DFT results

r2SCAN predicts that In5Si2 (R-3m) has a magnetic moment per formula unit of 0.00 μB.
r²SCAN+U predicts that Cs3Bi2Mn2O9 (R32) has a magnetic moment per formula unit of 0.00 μB.
r2SCAN gives LuRh2Ge2 (I4/mmm) a magnetic moment per formula unit of 0.00 μB.
r²SCAN+rVV10 gives PbScInTeSe6 (C2) a magnetic moment per formula unit of 0.00 μB.
mTASK predicts that Mg3MnO4 (Cmmm) has a magnetic moment per formula unit of 0.00 μB.
r2SCAN predicts that BaCu4Ga4 (I4/m) has a magnetic moment per formula unit of 0.00 μB.
r2SCAN predicts that V3Zn (Cmmm) (remark: the magnetic order is undecided) has a magnetic moment per formula unit of 0.00 μB.
r2SCAN gives Tc3Os (P6_3/mmc) a magnetic moment per formula unit of 0.00 μB.
HSE06+D3 gives CsCl3 (Pnma) a magnetic moment per formula unit of 0.00 μB.
r2SCAN gives Sr3RuO5 (Immm) (remark: other calculations of this phase find no net moment) a magnetic moment per formula unit of 1.07 μB.
PBE predicts that K2NaInAs2 (Ibam) has a magnetic moment per formula unit of 0.00 μB.
PBEsol+SOC gives Cr7Ir (I4/mmm) (remark: doubtful; another spin order may be lower) a magnetic moment per formula unit of 2.37 μB.
r2SCAN gives Pt5PdNi6 (Immm) a magnetic moment per formula unit of 7.66 μB.
HSE12s gives Fe10CoPd (C2/m) (remark: another spin order may be lower) a magnetic moment per formula unit of 34.52 μB.
MS1 predicts that TaMo2CrO6 (R3) (remark: doubtful: the run may have ended in a false, metastable or unconverged electronic or spin state) has a magnetic moment per formula unit of 0.50 μB.
HSE06 gives Ba3TaCuAs4 (P21/m) a magnetic moment per formula unit of 0.00 μB.